Calculated properties

PBE predicts that the copper bismuth sulfide Cu₃BiS₃ [#19] has a conventional cell volume (28 atoms) of 553.3 Å³. PBE gives BrLu₃O₄ [#63] a conventional cell volume of 486.7 Å³ and a number of atoms in the cell of 32. PBEsol gives InAlB4N6 [Cm] a conventional cell volume (24 atoms) of 189.9 Å³. PBEsol predicts that the indium gallium antimonide InGa₃Sb₄ [#156] has a conventional cell volume of 240.4 Å³, a number of formula units Z of 1 and a volume per atom of 30.05 Å³. r2SCAN+rVV10 predicts that As₄SSe [#2] has a conventional cell volume of 309.8 Å³ and a number of formula units Z of 2. r2SCAN predicts that Cl₂H₄O₂Sr [#12] has a conventional cell volume of 308.9 Å³ and a number of atoms in the cell of 18. r2SCAN gives Bi₂K₃O₁₂P₃ [#15] a conventional cell volume of 1138 Å³, a number of atoms in the cell of 80 and a volume per atom of 14.23 Å³. PBEsol predicts that PtNiSi2 [P4mm] has a conventional cell volume (Z = 1) of 51.71 Å³. r2SCAN predicts that HZO (HfZrO₄) [#166] has a conventional cell volume (hexagonal axes, 18 atoms) of 196.0 Å³. LDA predicts that the rubidium potassium sodium hydride RbKNa₄H₆ [#12] has a conventional cell volume (24 atoms) of 395.3 Å³. r2SCAN+rVV10 predicts that CaSeO₄·2H₂O [#15] has a conventional cell volume (Z = 4) of 513.6 Å³. MACE-MPA-0 (machine-learned potential) predicts that Ti₆TaAl₅ intermetallic [#10] has a conventional cell volume (Z = 1) of 198.2 Å³. HSE06+D3 gives Bi₂Cl₃Cs₃I₆ [#164] a conventional cell volume (14 atoms) of 566.3 Å³. r2SCAN+rVV10 predicts that SrMg5SbAs3 [P3m1] has a conventional cell volume of 241.0 Å³ and a number of atoms in the cell of 10. PET-OMAD-S (machine-learned potential) gives MgAl2S2Se2 [I41md] a conventional cell volume (Z = 4) of 568.1 Å³ and a volume per atom of 20.29 Å³. r2SCAN predicts that the strontium tantalum oxide Sr₅Ta₄O₁₅ [#165] has a conventional cell volume of 639.8 Å³, a number of atoms in the cell of 48 and a volume per atom of 13.33 Å³. r2SCAN gives CuAg6Zn5 [Immm] a conventional cell volume (24 atoms) of 368.4 Å³. PBEsol gives the cobalt tin silicide CoSnSi [#216] a conventional cell volume (Z = 4) of 189.9 Å³. HSE12 predicts that Ag₈Zr intermetallic [#139] has a conventional cell volume of 328.5 Å³, a number of atoms in the cell of 18 and a volume per atom of 18.25 Å³. r2SCAN+rVV10 predicts that the sodium tin selenide NaSn₄Se₅ [#87] has a conventional cell volume of 515.4 Å³, a number of atoms in the cell of 20 and a volume per atom of 25.77 Å³. r2SCAN predicts that Nb₃Cd intermetallic [#223] has a conventional cell volume (8 atoms) of 147.2 Å³. LDA gives half-Heusler PdSnZr a conventional cell volume (Z = 4) of 244.0 Å³. r2SCAN+rVV10 predicts that calcium metaborate (CaB₂O₄) [#15] has a conventional cell volume (Z = 4) of 302.1 Å³. r2SCAN predicts that Nb2Ru2CN [Pm] has a conventional cell volume (6 atoms) of 75.48 Å³. revPBE+D3(BJ) predicts that BrCs₂F [#166] has a conventional cell volume (hexagonal axes) of 456.9 Å³ and a number of formula units Z of 3. HSE06 gives indium arsenate (InAsO₄) [#82] a conventional cell volume (Z = 2) of 237.8 Å³. PBEsol gives the rubidium lanthanum oxide RbLaO₂ [#166] a conventional cell volume (hexagonal axes) of 231.8 Å³ and a number of atoms in the cell of 12. r2SCAN gives BaGa₂ intermetallic [#74] a conventional cell volume of 310.0 Å³ and a number of atoms in the cell of 12. HSEsol predicts that Hf3Mn2Ag [P4/mmm] has a conventional cell volume (6 atoms) of 100.1 Å³ and a volume per atom of 16.68 Å³. PBEsol predicts that the potassium cobalt selenide KCo₂Se₂ [#139] has a conventional cell volume of 188.3 Å³, a number of atoms in the cell of 10 and a volume per atom of 18.83 Å³. PET-OMat-S (machine-learned potential) gives Bi2ScAlO6 [R-3] a conventional cell volume (hexagonal axes, Z = 3) of 376.4 Å³. r2SCAN gives Ag₂LiNaSe₄Zn₂ [#21] a conventional cell volume of 584.3 Å³ and a number of atoms in the cell of 20.